DFT results

| Compound | Space group | Theory | in-plane (ab) electron effective mass [m₀] | Conduction-band effective mass along c [m₀] |
|---|---|---|---|---|
| LaBiO4 | I41/a | DFT-r2SCAN | 0.51 | 0.55 |